DFT results

* Ti0.7Ga0.3O1.85 gate dielectric on MoTe2 monolayer: r2SCAN with hybrid band edges (remark: a learned potential made the glass; this method failed its lab check) valence band offset of the semiconductor with respect to the insulator 3.504 eV
* Si0.6Sc0.4O1.8 gate dielectric on GaN: r2SCAN with hybrid band edges (remark: a learned potential made the glass) valence band offset of the semiconductor with respect to the insulator 1.475 eV
* HfSiO4–Ta3Ru interface: r2SCAN with HSE06 band edges (remark: a learned potential made the glass; doubtful) p-type barrier height 4.69 eV
* Al2O3–crystalline Ta3Mo interface, with 7 O/nm² at the interface: r2SCAN with HSE06 band edges (remark: a learned potential made the glass; doubtful) p-type barrier height 4.144 eV
* Si0.9Sr0.1O1.9 gate dielectric on GaN: r2SCAN with hybrid band edges (remark: a learned potential made the glass) valence band offset of the semiconductor with respect to the insulator 1.37 eV
* HfO2–ReTc interface: r2SCAN with HSE06 band edges (remark: a learned potential made the glass; doubtful) p-type barrier height 3.801 eV
* BiOI monolayer contacted by In(101): r2SCAN+rVV10 with HSE06 band edges (remark: this method failed a lab check: a barrier's change between two contacts, against spectra) p-type barrier height 2.47 eV
* ZrO2–W3Nb interface: r2SCAN with HSE06 band edges (remark: a learned potential made the glass; doubtful) p-type barrier height 3.874 eV
* Al2O3–BeNi interface: r2SCAN with HSE06 band edges (remark: a learned potential made the glass; doubtful) p-type barrier height 4.398 eV
* Zr0.7Ta0.3O2.15 gate dielectric on 4H-SiC: r2SCAN with hybrid band edges (remark: a learned potential made the glass) valence band offset of the semiconductor with respect to the insulator 2.007 eV
* Ca0.9Hf0.1O1.1 gate dielectric on 4H-SiC: r2SCAN with hybrid band edges (remark: a learned potential made the glass) valence band offset of the semiconductor with respect to the insulator 2.757 eV
* Zr0.6Al0.4O1.8 gate dielectric on GaN: r2SCAN with hybrid band edges (remark: a learned potential made the glass) valence band offset of the semiconductor with respect to the insulator 1.256 eV